Fe₂V₄O₁₃ (P4/m) by r2SCAN+U => unit cell volume (Z = 1) 409.3 Å³
zinc blende GaAs by DFT-PBEsol => unit-cell volume 181.5 Å³, number of atoms in the cell 8
ThTeS (P-62m) by DFT-r2SCAN => conventional cell volume (Z = 3) 238.3 Å³
MnPt₅ (Cmmm) by DFT-PBEsol => unit-cell volume 176.4 Å³, number of atoms in the cell 12, volume per atom 14.70 Å³
NbTi₃Si₄ (Pmmm) by PET-OMat-S (machine-learned potential) => volume of the conventional unit cell (8 atoms) 120.5 Å³
FrCeAuS₃ (Cmcm) by r2SCAN+rVV10 => unit cell volume 670.1 Å³, number of atoms in the cell 24
Zr₃HfSe₈ (Pmm2) by GFN1-xTB (tight binding) (remark: doubtful: it relaxed to a cell whose proportions differ from the given one's by over 8%) => volume of the conventional unit cell 302.5 Å³, number of atoms in the cell 12, volume per atom 25.21 Å³
Pt5Ge2Si3 (C2/m) by MACE-MPA-0 (machine-learned potential) => unit cell volume 329.5 Å³, number of atoms in the cell 20, volume per atom 16.47 Å³